Computed values

According to r2SCAN+rVV10, the (001) surface of MgCdTe2 [P-4m2] (ending in half a plane of Cd over Te) has an isotropic surface stress f (tensile positive) of 0.0 N/m.

According to r2SCAN+U, the WZn<sub>2</sub>O<sub>4</sub>(24-1) surface [C2/c, No. 15] (terminated by half a plane of O over Zn, ZnWO<sub>2</sub>, half a plane of O and 2 O) has an isotropic surface stress f (tensile positive) of 0.7 N/m.

According to r2SCAN, the D019 SnFe<sub>3</sub>(0001) surface (terminated by SnFe3 over SnFe3) has an isotropic surface stress f (tensile positive) of 3.1 N/m.

According to r2SCAN+rVV10, a (101) slab of Nd<sub>2</sub>Te<sub>3</sub> (neodymium sesquitelluride) [Pnma, No. 62] (terminated by Te over Te and NdTe) (remark: 4f levels left out) has an isotropic surface stress f (tensile positive) of 0.9 N/m.